r²SCAN+rVV10 predicts that monoclinic La4CN (space group P2/m, #10) has a Drude plasma frequency of 2.85 eV, a root-mean-square Fermi velocity of 3.64 ×10⁵ m/s, a ρλ of 23.6 ×10⁻¹⁶ Ω m², a lowest plasma frequency ω_p of 2.40 eV, a largest principal value of ω_p of 3.24 eV and a ρ × λ (best axis) of 19.5 ×10⁻¹⁶ Ω m².
r²SCAN+rVV10 gives glassy C22Si78 (2.225 g/cc) (remark: a learned potential made the glass) a tensile modulus of 120.860 GPa, an average bond length d_avg of 2.192 Å, a formation energy of 0.307 eV per atom and a pressure P of -5.416 GPa.
DFT-r2SCAN predicts that bonattite (CuSO4·3H2O) has an E_above_hull of 0.0 meV atom⁻¹, a cohesive energy E_c of 3.85 eV per atom and a density of 2.69 g/cc. When CuSO4·3H2O (Cc) is measured, the density is 2.663 g/cm³ (bonattite, measured specific gravity).
DFT-r2SCAN gives RbPu(AsO4)2 (space group P-1) a minimum As–O interatomic distance of 1.63 Å, a minimum Pu–O interatomic distance of 2.11 Å and a minimum Rb–O interatomic distance of 3.01 Å.
DFT-r2SCAN predicts that tetragonal BaAg6Si2 (space group P4/mmm, #123) has a 450 nm reflectance of 58 %, a 550 nm reflectance of 56 %, a 633 nm reflectance of 58 % and a 650 nm reflectance of 58 %.
DFT-r2SCAN predicts that monoclinic Zr2SbO6 (space group Cc, #9) has a net spin moment of 0.0 Bohr magnetons per atom.
r²SCAN+rVV10 shifted to the HSE06 gap predicts that triclinic C16H16N4O (space group P-1, #2) has a calculated E_onset − E_g of 0.11 eV, a threshold energy for direct absorption of 10 per micrometer of 3.18 eV, a direct optical absorption coefficient α at λ = 589 nm of 0.00 per μm and a η_max of an ideal 0.5 μm thick solar cell (direct transitions only) of 2.9 %.
DFT-r2SCAN predicts that Sr2ZnWO6 (space group Fm-3m) has a modulus of elasticity in shear of 73.5 GPa, a tensile modulus of 190 GPa, a Poisson's ratio ν of 0.29, a density of 6.90 g/cc, a hydrostatic bulk modulus of 154 GPa and a universal anisotropy index A^U of 0.11.
r²SCAN shifted to the HSE06 gap gives tetragonal Fr2AmF8 (space group I4/mmm, #139) a calculated E_onset − E_g of 0.16 eV, a threshold energy for direct absorption of 10 per micrometer of 2.84 eV, a direct optical absorption coefficient α at λ = 589 nm of 0.00 per μm and a η_max of an ideal 0.5 μm thick solar cell (direct transitions only) of 9.8 %.
DFT-r2SCAN gives the (100) face of tetragonal LiMgCuAl (space group I-4m2, #119) an electron work function of 3.6 eV.
DFT-r2SCAN gives monoclinic Ca2AgAl6 (space group C2/m, #12) a wavelength of the reflectance dip of 740 nm and a dip reflectivity R_dip of 63 %.
r²SCAN+rVV10 predicts that tetragonal EuOBr (space group P4/nmm, #129) has a CIELAB lightness of 41, a CIELAB a* of 0.00, a CIELAB b* (+ yellow, − blue) of 0.00 and a CIELAB chroma C* of 0.00.
DFT-r2SCAN predicts that tetragonal Sc4Zn (space group I4/mmm, #139) has a mean Bader basin volume V_Bader of Sc of 19.7 Å³ and a mean Bader basin volume V_Bader of Zn of 27.5 Å³.
PET-MAD-S 1.6 (machine-learned potential) gives orthorhombic Ti6Cd2Cu (space group Fmmm, #69) (+1.5% uniaxial deformation along [010]) a lowest ω_opt(Γ) (< 0 if imaginary) of 80.09 1/cm.
DFT-r2SCAN predicts that Pt3Si (space group Pnma) has a net spin moment of 0.0 Bohr magnetons per atom.
r²SCAN+U predicts that trigonal Ba2FeNbO6 (space group P-3m1, #164) has a hole effective density of states (Nv) at 300 K of 1.9e+20 per cm³, an energy separation to the next valence band of the same spin of 0.00 eV and an energy spacing ΔE between the α- and β-spin valence-band tops of 0.07 eV.
DFT-r2SCAN predicts that the (001) surface of TeO3 (space group Pnna) (ending in half a plane of O over Te) has an offset of occupied surface levels above the VB edge of 0.60 eV and an isotropic surface stress f (tensile positive) of -0.5 N/m.
DFT-r2SCAN predicts that cubic NbMnIrGa (space group F-43m, #216) has a Θ_CW of -529 K.
r²SCAN + SOC predicts that SnGeS2 (space group Pmc21) has a r²SCAN energy gap with spin-orbit interaction of 1.06 eV.
r²SCAN with HSE06 band edges predicts that F incorporated on the O sublattice in orthorhombic HfSnO4 (space group Cmmm, #65) (4h position, fractional coordinates 0.2, 0, 0.5, optimal growth conditions for forming this defect) (remark: further charges may be stable) has a ΔH_f (E_F = E_VBM + E_g/2) of -0.51 eV.
DFT-r2SCAN gives monoclinic Co7Pt3 (space group C2/m, #12) (remark: metallic, and in good metals electrons carry most of the heat) a Pugh's ductility index (B/G) of 2.25, a longitudinal acoustic velocity of 5.04 km s⁻¹, a S-wave velocity V_S of 2.66 km s⁻¹, an average elastic wave velocity v_m of 2.98 km s⁻¹, a Θ_D of 383 K and a glass limit of κ_lat of 1.1 W m⁻¹ K⁻¹.
DFT-r2SCAN predicts that CoNiPt (space group P21/m) has a calculated E_gap of 0.0 eV.
DFT-HSE06 predicts that H at an interstitial site in cubic Sr(NO3)2 (space group Pa-3, #205) has a charge-state transition level (-1/+1) referenced to the VBM of 3.42 eV and a charge-state transition level (-1/+1) under the CBM of 2.46 eV.
DFT-r2SCAN predicts that orthorhombic Y3Al2Ge2 (space group Immm, #71) has an electron occupation of the 4d subshell per yttrium atom of 2.1, an Y 4d-band center vs. E_F (occupied states) of -1.87 eV, an electron occupation of the 3p subshell per aluminum atom of 2.2, an Al 3p-band center vs. E_F (occupied states) of -3.02 eV, an electron occupation of the 4s subshell per germanium atom of 1.3 and a Ge 4s-band center vs. E_F (occupied states) of -8.94 eV.